Computed values

According to r2SCAN, ScTaTi₂P₂ (space group I4mm) has a ρab (phonon-limited, 300 K) of 19.39 μΩ cm, a phonon-limited resistivity along the c axis at 300 K of 223.2 μΩ cm, an e-ph coupling constant of 0.264 and a mean free path of electrons at 300 K of 7.842 nm.